DFT results

Crystal, Symmetry, Case, Method, Remark, Result
C8H20F4O4Te, P21, -, r²SCAN+rVV10, -, me* 28.00 m_e
Ag5Ga2Sn, Immm, -, r2SCAN, -, g(EF) 0.31 per eV per atom
SrLaNi2Sn4, Amm2, -, r2SCAN, -, unscreened Drude plasma energy 4.08 eV; minimum unscreened plasma energy over polarizations 3.18 eV; ħω of the lowest plasmon 13.27 eV; solar-weighted absorptance of an optically thick sample 48 %; luminous transmittance T_lum for a 10 nm thin film 32 %; width of the hyperbolic region 0.00 eV
rock-salt CeAs, -, -, r²SCAN+rVV10, -, log-log slope of magnetic moment versus volume 0.92; hydrostatic bulk modulus 63.3 GPa
CdSn3Se4, Pm-3m, -, LDA, -, volume 24.4 Å3/atom
Zr3Cu4Ge4, Immm, -, PBEsol, -, K0 147 GPa
TiAl(110) [P4/mmm] on a MgAl2O4(100) [Fd-3m] substrate, -, -, r²SCAN+rVV10, -, shortest nearest-neighbour distance across the interface 1.86 Å
P-3m1 MgI2(0001) on Fm-3m PbS(111), -, -, r²SCAN+rVV10 with HSE06 band edges, -, valence-band offset (MgI2 minus PbS) -2.89 eV; conduction-band offset (MgI2 minus PbS) 0.801 eV
ordered In0.875Al0.125Sb, F-43m, -, r²SCAN+rVV10, -, mean Bader basin volume V_Bader of In 27.3 Å^3; mean Bader basin volume V_Bader of Al 11.4 Å^3; mean Bader basin volume V_Bader of Sb 42.5 Å^3
Pd13Cu2, P-1, -, r2SCAN, -, total magnetic moment per atom 0.29 μB/atom
Cs2YScSe4, P-3m1, at the lattice parameters of Cs2YScS4, r2SCAN, -, K0 65 GPa
BeSiAsP, I212121, "O on P's site, in the growth that favours it most", r²SCAN with HSE06 band edges, -, midgap formation energy 3.07 eV
amorphous zirconium-phosphorus (77 at.% Zr and 23 at.% P), -, -, r2SCAN, a learned potential made the glass, KG electrical resistivity at 300 K 188 μΩ cm
SrTa2S6, C2/m, -, r²SCAN+rVV10, -, effective mass of holes at 18° to the bc-plane normal 0.65 m_e; mh* (18° from c) 0.84 m_e; mh* (∥ b) 0.89 m_e
HgZnBeTe3, Imm2, -, r²SCAN+rVV10, -, total magnetic moment per atom 0.00 μB/atom
LaAgCdF6, P42nm, -, r2SCAN, -, enthalpy of formation -2.96 eV atom⁻¹